Simulation summary

Ba2GaAsO (P21/m, monoclinic) / r²SCAN+rVV10 (remark: may be too low, without LO-TO splitting) / phonon cut-off frequency ν_max: 530 1/cm
ordered Ta0.75Nb0.25N (Imm2, orthorhombic), biaxial ε_∥ = +1%, (010) plane / DFT-r2SCAN / a-axis lattice constant: 2.973 Å / unit cell dimension b: 11.50 Å / unit-cell parameter c: 5.150 Å / mass density: 13.04 g/cm3 / mean distance to the closest neighbouring atom: 2.234 Å / minimum first-shell coordination distance d_min of Nb: 2.247 Å
Cs2Cu2CrS4 (P42/mcm, tetragonal) / DFT-r2SCAN / J_s: 0.11 T
CsLiTiAs2 (I-4m2) / DFT-HSE06 / computed minimum direct band gap: 1.47 eV / computed band gap including spin-orbit coupling: 1.18 eV